Simulation summary

## RbLiNp2Te4 (Cmcm)
r2SCAN+rVV10 results
Li NQCC (absolute value): 0.048 MHz
position of the highest-frequency peak in the lithium NQR spectrum: 0.025 MHz

## Sr4BiSbBr2 (P2/m)
r2SCAN+rVV10 shifted to the HSE06 gap results
refractive index for 589 nm light polarised parallel to the b-axis: 2.99
nc(589 nm): 3.00
refractive index along a* (λ = 589 nm): 3.14

## Ba2Zn3InAl4 (P-4m2)
r2SCAN results
mean atomic volume: 23.3 Å³/atom

## BaCoNiAs2 (I-4m2)
HSE06 results
remark: doubtful: it relaxed to a cell whose proportions differ from the given one's by over 8%
lowest zone-centre optic mode frequency (negative when imaginary): 93.11 cm-1

## Ga2AlN3 (Imm2), V_N center, site 4d at 0 0.16 0.76, in the growth that favours it most
r2SCAN with HSE06 band edges results
defect formation energy ΔHD,q (q = +3, EF = EV): -0.96 eV
defect formation energy ΔHD,q (q = +2, EF = EV): -0.58 eV
defect formation energy ΔHD,q (q = +1, EF = EV): -0.07 eV
defect formation energy ΔHD,q (q = 0, EF = EV): 3.10 eV
defect formation energy ΔHD,q (q = -1, EF = EV): 6.65 eV
defect formation energy ΔHD,q (q = -2, EF = EV): 11.13 eV

## La2Bi2Ti3O12 (Fmm2)
r2SCAN results
energy above hull (E_hull): 0.0 meV/atom
atomisation energy per atom: 6.18 eV per atom
mass density: 7.01 g/cm3
formation energy with SOC: -2.940 eV per atom

## brookite TiO2 (Pbca), Pm_Ti center
r2SCAN with HSE06 band edges results
number of unpaired electrons outside 4f shells in charge state +2: 1
number of unpaired electrons outside 4f shells in charge state +1: 0.00
number of unpaired electrons outside 4f shells in charge state -1: 0.00

## YCoZn4 (Pmma)
r2SCAN results
net magnetization: 0.00 μ_B/atom

## PdPuO4 (P21/c)
r2SCAN results
n-type DOS effective mass: 7.2 m_0
Nc at room temperature: 4.9e+20 cm^-3
energy separation to the next conduction band of the same spin: 0.00 eV
effective hole mass: 1.7 m_0
hole density-of-states effective mass: 2.6 m_0
300 K effective density of valence-band states NV: 1e+20 cm^-3

## RbHS2O7 (P21/c)
r2SCAN results
elastic stiffness C44: 7.8 GPa
elastic stiffness C55: 11.3 GPa
elastic stiffness C66: 6.4 GPa
elastic stiffness C15: -2.8 GPa
elastic stiffness C25: 3.0 GPa
elastic stiffness C35: 4.9 GPa

## Im-3m K(110) on Pnna GeAsSe(001), fit 2
r2SCAN+rVV10 results
remark: this method failed a lab check: work of separation
ideal work of separation: 1.21 J/m²

## MgZn2-type BaMg2
r2SCAN results
Tc using a Morel–Anderson pseudopotential μ* of 0.10: 0.48 K
Tc using a Morel–Anderson pseudopotential μ* of 0.16: 0.00 K

## argutite (GeO2), F_O–H_i complex
HSE06 results
remark: shallow levels aren't counted
stable charge state for all Fermi levels in the gap: 2 e

## La2NI2Br (C2/m)
r2SCAN+rVV10 results
calculated minimum direct energy gap: 2.10 eV
bandgap calculated with spin–orbit coupling (SOC): 1.70 eV

## WHf3S4Se4 (Cc)
PBEsol results
mean atomic volume: 21.8 Å³/atom

## C10H14ClMnN5O5 (P-1)
r2SCAN+rVV10 results
ratio of bulk to shear moduli (K/G): 3.02
vl: 4.31 km/s
shear wave velocity: 2.06 km/s
vm: 2.32 km/s
Debye temperature θD: 326 K
lower limit of lattice thermal conductivity: 1.0 W/mK

## VW2 (P-3m1)
PET-OMat-S (machine-learned potential) results
E_form: -0.09 eV per atom

## MgGeO3 (P21/m)
r2SCAN+rVV10 results
hole eff. mass (9° from a): 2.2 m_0
m* of holes at 9° from the normal to (001): 6.9 m_0
effective mass of holes in the b direction: 8.0 m_0

## Ti2Mn2RuIrSi2 (P-4m2)
r2SCAN results
net magnetization: 0.12 μ_B/atom

## Cs2MgF4 (I4/mmm)
r2SCAN results
E(VB) − E(VB−1): 0.00 eV

## La12MgSi5 (Immm)
r2SCAN results
number of 5d electrons per lanthanum atom in filled states: 2.2
occupied La 5d band center relative to the Fermi level: -1.36 eV
number of 4f electrons per lanthanum atom in filled states: 0.1
occupied La 4f band center relative to the Fermi level: -1.12 eV
number of 3p electrons per silicon atom in filled states: 2.8
occupied Si 3p band center relative to the Fermi level: -2.17 eV

## RuSi4P4 (P1)
r2SCAN results
remark: signs depend on the cell's orientation
piezoelectric constant d31: 0.0 pC/N
piezoelectric constant d32: -0.1 pC/N
piezoelectric constant d33: 0.4 pC/N
piezoelectric constant d34: 1.2 pC/N
piezoelectric constant d35: -0.8 pC/N
piezoelectric constant d36: 0.3 pC/N

## Hf2TiPt4Sb4 (I-42m), p-type carriers
HSE06+SOC results
absolute Seebeck coefficient S(T = 900 K) at doping level N = 1e+18 cm⁻³: 691 μV K⁻¹
absolute Seebeck coefficient S(T = 900 K) at doping level N = 1e+19 cm⁻³: 504 μV K⁻¹
absolute Seebeck coefficient S(T = 900 K) at doping level N = 1e+20 cm⁻³: 308 μV K⁻¹
absolute Seebeck coefficient S(T = 900 K) at doping level N = 1e+21 cm⁻³: 131 μV K⁻¹

## K2NaFeF6 (Fm-3m)
r2SCAN+U results
energy above hull (E_hull): 0.0 meV/atom
mass density: 3.16 g/cm3